Q: What does r²SCAN+U give for Mo2Mg6O9 (P-31m)?
A: The calculated density is 4.63 g/cm³ and the signed distance to the hull of all other phases (positive above) is 27 meV per atom.

Q: What does PBEsol give for CoMo2Ta3 (P4/mmm)?
A: The V/N is 15.5 Å³/atom.

Q: What does r²SCAN give for RhTi2 (Cmcm)?
A: The position of the reflectivity dip is 450 nm and the reflectivity at the dip is 48 %.

Task: estimate the PBEsol result for Ga2InBN4 (R3m).
Answer: lowest zone-center optical phonon frequency (negative if imaginary) 69.80 1/cm